We ran DFT (r2SCAN) on a (31-1)-oriented surface of hafnium titanium carbide (HfTi<sub>3</sub>C<sub>4</sub>) in C2/m, no. 12 (remark: on (31−1), O next to Hf, H to C) and found that its E<sub>FS</sub>(H<sub>2</sub>O dissociation, adjacent fragments, r²SCAN) is -1.29 eV.